First-principles data

## barium hydride (space group Pnma)
DFT (r2SCAN) results
isochoric specific heat at 298 K: 0.327 J/(g K)

## FeBi2 (space group I4/mcm), spins parallel
rev-vdW-DF2 results
net magnetic moment: 0.77 μB/atom

## body-centered cubic Mo(110)/body-centered cubic W(110)
r²SCAN+rVV10 results
work of separation: 7.22 J/m²
shortest distance across: 2.72 Å
contact potential: -0.316 eV

## Ca3IrAg (space group Fmmm)
DFT (r2SCAN) results
states at Fermi level with spin-orbit coupling: 0.45 per eV per atom